{"compound": "CaSnTeO6", "space_group": "P-31c, #163", "method": "r2SCAN", "effective mass of electrons [m₀]": 0.44}
{"compound": "BaIn4Ge2", "space_group": "P42/mnm", "method": "r2SCAN", "ΔH_f [eV/atom]": -0.23}
{"compound": "EuNi2Cu3", "space_group": "P6/mmm, #191", "method": "r2SCAN", "europium 5d occupation number per atom": 2.2, "mean energy of the filled europium 5d states measured from the Fermi level [eV]": -3.02, "europium 4f occupation number per atom": 6.7, "mean energy of the filled europium 4f states measured from the Fermi level [eV]": -0.38, "nickel 3d occupation number per atom": 9.0, "mean energy of the filled nickel 3d states measured from the Fermi level [eV]": -1.36}
{"compound": "AlInWO6", "space_group": "P312, #149", "method": "HSE12+SOC", "B_0 [GPa]": 252}
{"compound": "Sr2In2O5(100) grown on monoclinic Al2O3(100)", "method": "r²SCAN+rVV10", "shortest interatomic distance across the interface [angstrom]": 1.81, "interface dipole Δ [eV]": -0.51}
{"compound": "Cu4Hg2SiGeS4Se4", "space_group": "P1, #1", "system": "-2.4% biaxial strain in the (010) plane, other dimensions held", "method": "HSE06", "calculated band gap [eV]": 1.22}
{"compound": "Tl4Dy3TmS8", "space_group": "R-3m", "method": "r²SCAN+rVV10", "mean atomic volume [A^3/atom]": 25.4}
{"compound": "Sr2ZrTiO6", "space_group": "P4/mmm", "method": "evGW0@PBEsol", "calculated band gap [eV]": 4.11}